DFT results

## Ta2Y2GeSi (P4mm, No. 99)
r2SCAN results
d ln μ/d ln V of the magnetic moment μ: 0.35
bulk modulus (K): 112 GPa

## Rh5VSc2B2 (P4/mbm, No. 127)
r2SCAN results
d ln μ/d ln V of the magnetic moment μ: 1.71
bulk modulus (K): 212 GPa

## EuGa2Al2 (I4/mmm)
r2SCAN results
d ln μ/d ln V of the magnetic moment μ: -0.04
bulk modulus (K): 66.1 GPa

## AlGaIr2Fe2Zr2 (P-4m2, No. 115)
r2SCAN results
d ln μ/d ln V of the magnetic moment μ: 1.01
bulk modulus (K): 171 GPa

## Zn4AgLa5 (P4/mmm, No. 123)
r2SCAN results
d ln μ/d ln V of the magnetic moment μ: 2.90
bulk modulus (K): 50.3 GPa

## Zn2AuMn (Fm-3m, No. 225)
r2SCAN results
d ln μ/d ln V of the magnetic moment μ: 0.36
bulk modulus (K): 120 GPa

## CuMn2O5 (Cc)
r2SCAN+U results
d ln μ/d ln V of the magnetic moment μ: 0.80
bulk modulus (K): 188 GPa

## Mn3Ga4 (C2/m)
r2SCAN results
d ln μ/d ln V of the magnetic moment μ: 0.87
bulk modulus (K): 76.3 GPa

## Mn2PdTe4 (C2/m)
r2SCAN results
d ln μ/d ln V of the magnetic moment μ: 0.51
bulk modulus (K): 54.7 GPa

## ZnIrFeNb (F-43m, No. 216)
r2SCAN results
d ln μ/d ln V of the magnetic moment μ: 1.40
bulk modulus (K): 196 GPa

## CuCoTi2 (P4/mmm, No. 123)
r2SCAN results
d ln μ/d ln V of the magnetic moment μ: 1.28
bulk modulus (K): 149 GPa

## V2Mn3 (I4/mmm)
r2SCAN results
d ln μ/d ln V of the magnetic moment μ: 1.11
bulk modulus (K): 95.5 GPa